Calculated properties

KCeF₅ [Immm, #71] by r2SCAN -> average QTAIM atomic volume of K 21.1 Å^3, average QTAIM atomic volume of Ce 16.0 Å^3, average QTAIM atomic volume of F 18.6 Å^3
SrCa2Cu2 [Cmc21] by r²SCAN+rVV10 -> average QTAIM atomic volume of Sr 27.0 Å^3, average QTAIM atomic volume of Ca 26.4 Å^3, average QTAIM atomic volume of Cu 33.3 Å^3
LiScPtAl [F4̄3m, #216] by r2SCAN -> average QTAIM atomic volume of Li 3.4 Å^3, average QTAIM atomic volume of Sc 11.0 Å^3, average QTAIM atomic volume of Pt 36.2 Å^3, average QTAIM atomic volume of Al 12.5 Å^3
Li5MnCl8 [Cmmm] by r²SCAN+U -> average QTAIM atomic volume of Li 3.6 Å^3, average QTAIM atomic volume of Mn 9.4 Å^3, average QTAIM atomic volume of Cl 30.1 Å^3
IrPtB [Fdd2, #43] by r2SCAN -> average QTAIM atomic volume of Ir 15.3 Å^3, average QTAIM atomic volume of Pt 16.3 Å^3, average QTAIM atomic volume of B 5.9 Å^3
CaY2Te4 [Cmcm] by r²SCAN+rVV10 -> average QTAIM atomic volume of Ca 15.7 Å^3, average QTAIM atomic volume of Y 16.3 Å^3, average QTAIM atomic volume of Te 45.7 Å^3
SrRu₂Ga₂B [P4/mmm, #123] by r2SCAN -> average QTAIM atomic volume of Sr 17.8 Å^3, average QTAIM atomic volume of Ru 18.4 Å^3, average QTAIM atomic volume of Ga 18.1 Å^3, average QTAIM atomic volume of B 9.5 Å^3
Ca(AsF3)(AsF6)2 [P212121] by r2SCAN -> average QTAIM atomic volume of Ca 11.6 Å^3, average QTAIM atomic volume of As 9.0 Å^3, average QTAIM atomic volume of F 14.9 Å^3
Y6CoSn2 [Imm2] by r2SCAN -> average QTAIM atomic volume of Y 20.4 Å^3, average QTAIM atomic volume of Co 37.7 Å^3, average QTAIM atomic volume of Sn 43.8 Å^3
CaMg2Zn2Ga2 [R-3m] by r2SCAN -> average QTAIM atomic volume of Ca 15.0 Å^3, average QTAIM atomic volume of Mg 7.7 Å^3, average QTAIM atomic volume of Zn 23.1 Å^3, average QTAIM atomic volume of Ga 31.9 Å^3
CoNi₄Ir [P1̄, #2] by r2SCAN -> average QTAIM atomic volume of Co 10.0 Å^3, average QTAIM atomic volume of Ni 10.5 Å^3, average QTAIM atomic volume of Ir 16.1 Å^3
Sr₂PbHfO₆ [P2₁/c, #14] by r2SCAN -> average QTAIM atomic volume of Sr 16.4 Å^3, average QTAIM atomic volume of Pb 13.3 Å^3, average QTAIM atomic volume of Hf 9.8 Å^3, average QTAIM atomic volume of O 14.2 Å^3